First-principles data

formula  space group  theory  result
CuBeO2  P42/mmc  r2SCAN+U  cell volume (Z = 2) 69.68 Å³; volume per atom 8.710 Å³
Cs₂ZnO₂  I4/mmm, tetragonal  LDA  unit cell volume 244.4 Å³; number of atoms in the cell 10
Mg₃Mn₃O₄(BO₃)₂  P1, triclinic  r2SCAN+U  volume of the unit cell 351.0 Å³; number of formula units Z 2
AgSn₂Sb₂  C2/m, monoclinic  r2SCAN+rVV10  unit cell volume (10 atoms) 277.2 Å³; volume per atom 27.72 Å³